| compound | theory | remark | n-SBH [eV] | p-SBH [eV] |
|---|---|---|---|---|
| NbRh<sub>3</sub>/3C-SiC(110) Schottky junction | r2SCAN with HSE06 band edges | this method failed its lab check | 0.80 | 1.42 |
| MgCu<sub>2</sub>(100)/AlF<sub>3</sub>(01-12) | r2SCAN+rVV10 with HSE06 band edges | this method failed a lab check: a barrier's change between two metals on one substrate | 3.56 | 7.18 |
| PtSn(10-10)/Rb<sub>2</sub>Se(110) | r2SCAN+rVV10 with HSE06 band edges | this method failed a lab check: a barrier's change between two metals on one substrate | 1.03 | 1.60 |
| PtSi/AlAs(001) Schottky junction | r2SCAN with HSE06 band edges | this method failed a lab check: a barrier's change between two contacts on one III–V crystal; this method failed a lab check: a barrier's change between two nitrides or other such compounds on Si or Ge | 0.97 | 1.02 |